Q: What does DFT-r2SCAN give for Sc3RuGa2AlGe2 (Amm2)?
A: The unit cell volume (18 atoms) is 312.3 Å³ and the volume per atom is 17.35 Å³.

Q: What does r²SCAN+U give for CrVF<sub>4</sub> (C2/m, monoclinic)?
A: The unit cell volume is 152.8 Å³ and the number of formula units Z is 2.

Task: estimate the DFT-r2SCAN result for CuMgF<sub>5</sub> (Immm, orthorhombic).
Answer: unit cell volume 168.3 Å³ and number of formula units Z 2

Q: What does r²SCAN+rVV10 give for AmScSb (P4/nmm)?
A: The conventional cell volume (Z = 2) is 164.3 Å³ and the volume per atom is 27.39 Å³.

Task: estimate the DFT-PBEsol result for Li<sub>2</sub>NiIn (F-43m, cubic).
Answer: cell volume (16 atoms) 229.2 Å³

Task: estimate the r²SCAN+rVV10 result for orthorhombic BaCl<sub>2</sub>.
Answer: volume of the unit cell 346.5 Å³, number of formula units Z 4 and volume per atom 28.88 Å³

Task: estimate the PET-OMAD-S (machine-learned potential) result for IrCu5Al (R3m).
Answer: volume of the unit cell (hexagonal axes, 21 atoms) 259.8 Å³ and volume per atom 12.37 Å³

Task: estimate the DFT (LDA) result for BaCO<sub>3</sub> (P6<sub>3</sub>/mmc, hexagonal).
Answer: unit cell volume 130.2 Å³ and number of atoms in the cell 10

Task: estimate the SCAN result for Ti<sub>3</sub>Ru<sub>4</sub>Ir (R-3m, rhombohedral).
Answer: cell volume V (hexagonal axes) 337.1 Å³ and number of formula units Z 3

Q: What does r²SCANh give for CuSc31Se32S16 (C2/m)?
A: The unit cell volume is 3710 Å³ and the number of formula units Z is 2.

Q: What does DFT-PBEsol give for Ta<sub>4</sub>CuAg<sub>2</sub> (Cmmm, orthorhombic)?
A: The unit cell volume (14 atoms) is 229.7 Å³.

Task: estimate the DFT-r2SCAN result for Mg5SSe4 (Immm).
Answer: unit-cell volume 398.1 Å³ and number of atoms in the cell 20

Q: What does DFT-HSE06 give for MgNi<sub>2</sub>Ga (P4/mmm, tetragonal)?
A: The cell volume (4 atoms) is 51.59 Å³ and the volume per atom is 12.90 Å³.

Q: What does DFT-HSE06 give for Na<sub>3</sub>Sr<sub>2</sub>TaO<sub>6</sub> (C2/m, monoclinic)?
A: The cell volume V (24 atoms) is 344.4 Å³.

Q: What does DFT-r2SCAN give for TlCl (P6<sub>3</sub>/mmc, hexagonal)?
A: The unit cell volume (8 atoms) is 265.4 Å³ and the volume per atom is 33.17 Å³.

Task: estimate the optB86b-vdW result for HgGaI4 (P-1).
Answer: unit cell volume 457.3 Å³, number of atoms in the cell 12 and volume per atom 38.11 Å³

Task: estimate the MACE-MPA-0 (machine-learned potential) result for α′-Ag<sub>3</sub>In.
Answer: unit cell volume 75.97 Å³, number of formula units Z 1 and volume per atom 18.99 Å³

Task: estimate the PET-OMAD-S (machine-learned potential) result for ZrGeO4 (I41/a).
Answer: unit cell volume 249.3 Å³ and number of formula units Z 4

Task: estimate the DFT-r2SCAN result for Ni3Pd5Ag (I4mm).
Answer: unit-cell volume 248.9 Å³ and number of atoms in the cell 18

Q: What does OFR2 give for Hf5Sn3 (P63/mcm)?
A: The unit cell volume is 342.6 Å³ and the number of atoms in the cell is 16.

Task: estimate the DFT (LDA) result for Ga3AlN4 (P3m1).
Answer: conventional cell volume (8 atoms) 89.61 Å³ and volume per atom 11.20 Å³

Task: estimate the DFT-r2SCAN result for Rh<sub>3</sub>CuAl<sub>4</sub> (P4/mmm, tetragonal).
Answer: cell volume 105.1 Å³, number of atoms in the cell 8 and volume per atom 13.14 Å³

Task: estimate the PET-OMat-S+D3(BJ) (machine-learned potential) result for TiSnS3Se (P3m1).
Answer: unit cell volume 128.3 Å³, number of formula units Z 1 and volume per atom 21.39 Å³

Q: What does DFT-r2SCAN give for Sc<sub>3</sub>GaTe<sub>2</sub> (C2/m, monoclinic)?
A: The unit cell volume is 583.2 Å³ and the number of formula units Z is 4.

Q: What does PET-OMat-S (machine-learned potential) give for Y<sub>2</sub>Ag<sub>2</sub>Ga<sub>3</sub> (C2/m, monoclinic)?
A: The conventional cell volume (14 atoms) is 288.4 Å³.

Task: estimate the DFT-r2SCAN result for HfZr<sub>2</sub>TiSi<sub>3</sub>Ge (Pm, monoclinic).
Answer: unit cell volume 136.7 Å³ and number of formula units Z 1

Task: estimate the DFT-HSE06 result for SnSO5 (C2/c).
Answer: cell volume (28 atoms) 372.1 Å³ and volume per atom 13.29 Å³

Q: What does DFT-PBEsol give for TiTaGe<sub>2</sub>Si<sub>2</sub> (C2, monoclinic)?
A: The unit cell volume is 178.0 Å³ and the number of atoms in the cell is 12.

Task: estimate the PET-OMAD-S (machine-learned potential) result for InGa<sub>5</sub>N<sub>6</sub> (Cm, monoclinic).
Answer: volume of the conventional unit cell (Z = 2) 288.7 Å³

Task: estimate the DFT-r2SCAN result for KRb2TeF (P4/mmm, #123).
Answer: volume of the unit cell (Z = 1) 161.5 Å³

Task: estimate the DFT (LDA) result for TaIr3 (P63/mmc).
Answer: volume of the unit cell 116.2 Å³ and number of formula units Z 2

Q: What does DFT-r2SCAN give for Ba3Ca2Nb4O15 (P3m1)?
A: The unit-cell volume (Z = 1) is 330.6 Å³ and the volume per atom is 13.78 Å³.